With r2SCAN meta-GGA, we obtain for MgSe (space group #59) a unit cell volume (12 atoms) of 336.4 Å³.

Calculations on Sc2YLaO6 (space group #121) with DFT (PBE) yield a unit cell volume of 260.1 Å³, a number of atoms in the cell of 20 and a volume per atom of 13.01 Å³.

With r2SCAN+U, we obtain for NiSr2O4 (space group #155) a cell volume (hexagonal axes, Z = 9) of 854.3 Å³ and a volume per atom of 13.56 Å³.

Calculations on CuBa2 (space group #12) with PET-MAD-S 1.6 (machine-learned potential) yield a unit cell volume of 240.4 Å³ and a number of formula units Z of 2.